When tetragonal In2Mn (space group P4/mmm, no. 123) is calculated with r2SCAN meta-GGA, the volume of the unit cell (Z = 1) is 68.26 Å³.

We ran rigid-ion Morse (force field) on hexagonal ZnMg2O3 (space group P-6m2, no. 187) and found that its unit-cell volume is 133.3 Å³ and its number of atoms in the cell is 12.

We ran r2SCAN+rVV10 on orthorhombic MoTaSi (space group Cmcm, no. 63) and found that its volume of the conventional unit cell is 186.3 Å³ and its number of atoms in the cell is 12.

When triclinic MoV6 (space group P-1, no. 2) is calculated with PET-OMat-S (machine-learned potential), the cell volume (7 atoms) is 96.33 Å³.

When tetragonal La2NBi (space group P4/nmm, no. 129) is calculated with DFT (PBEsol), the unit cell volume (Z = 2) is 214.3 Å³ and the volume per atom is 26.79 Å³.

When hexagonal TaKSe3 (space group P63mc, no. 186) is calculated with r2SCAN+rVV10, the volume of the conventional unit cell is 276.2 Å³, the number of formula units Z is 2 and the volume per atom is 27.62 Å³.

When beta-zirconium (space group Im-3m, no. 229) is calculated with PET-OMat-S (machine-learned potential), the unit-cell volume is 45.58 Å³ and the number of atoms in the cell is 2.

When trigonal AlSc5N6 (space group P31m, no. 157) is calculated with PET-OMAD-S (machine-learned potential), the unit cell volume (12 atoms) is 151.3 Å³.